First-principles data

According to PET-OMat-S (machine-learned potential), IrCuAl2 in P4/mmm has a unit cell volume (Z = 1) of 54.22 Å³.